Computed values

DFT (r2SCAN) predicts that ScB4 (P4/mbm, tetragonal) has a (1/ρ)(dρ/dT) at 300 K of 0.42 % per K, a ρ(77 K) of 4.0 uOhm cm, an electrical resistivity ρ at 300 K of a 8 nm wire oriented along the most favourable of the three axes of 43 uOhm cm, a current-weighted carrier mean free path ℓ (300 K) of 8.8 nm, a Drude relaxation time at 300 K of 13 fs and an electronic heat conductivity λe at 300 K by the Wiedemann–Franz–Lorenz law of 21 W m⁻¹ K⁻¹.
DFT (r2SCAN) gives delafossite PdCoO2 a (1/ρ)(dρ/dT) at 300 K of 0.38 % per K, a ρ(77 K) of 0.74 uOhm cm, an electrical resistivity ρ at 300 K of a 8 nm wire oriented along the most favourable of the three axes of 8.5 uOhm cm, a current-weighted carrier mean free path ℓ (300 K) of 46 nm, a Drude relaxation time at 300 K of 66 fs and an electronic heat conductivity λe at 300 K by the Wiedemann–Franz–Lorenz law of 140 W m⁻¹ K⁻¹.
DFT (r2SCAN) predicts that ZrNiBi (F-43m) has a (1/ρ)(dρ/dT) at 300 K of 0.35 % per K, a ρ(77 K) of 10 uOhm cm, an electrical resistivity ρ at 300 K of a 8 nm wire oriented along the most favourable of the three axes of 61 uOhm cm, a current-weighted carrier mean free path ℓ (300 K) of 2.6 nm, a Drude relaxation time at 300 K of 5.3 fs and an electronic heat conductivity λe at 300 K by the Wiedemann–Franz–Lorenz law of 14 W m⁻¹ K⁻¹.
DFT (r2SCAN) predicts that Zr4BN3 (Pm-3m, cubic) has a (1/ρ)(dρ/dT) at 300 K of 0.44 % per K, a ρ(77 K) of 2.2 uOhm cm, an electrical resistivity ρ at 300 K of a 8 nm wire oriented along the most favourable of the three axes of 36 uOhm cm, a current-weighted carrier mean free path ℓ (300 K) of 6.5 nm, a Drude relaxation time at 300 K of 7.2 fs and an electronic heat conductivity λe at 300 K by the Wiedemann–Franz–Lorenz law of 31 W m⁻¹ K⁻¹.